MACE-MPA-0 (machine-learned potential) gives CoIr3Ni2Si3 (P3m1) a conventional cell volume (9 atoms) of 125.5 Å³ and a volume per atom of 13.94 Å³.

r2SCAN gives LiAuSb (F-43m) a conventional cell volume of 253.2 Å³, a number of formula units Z of 4 and a volume per atom of 21.10 Å³.

PBEsol gives D022 titanium trialuminide a conventional cell volume (8 atoms) of 124.6 Å³ and a volume per atom of 15.57 Å³.

r2SCAN predicts that ordered In₀.₂₅Ga₀.₂₅Al₀.₅N (#8) has a conventional cell volume (16 atoms) of 190.0 Å³.